Computed values

Task: estimate the r2SCAN meta-GGA result for MnBeSe₂ (#115) (remark: doubtful: the cell and its end members may not have kept one structure).
Answer: mixing enthalpy with respect to F4̄3m BeSe and F4̄3m MnSe 49.15 meV per atom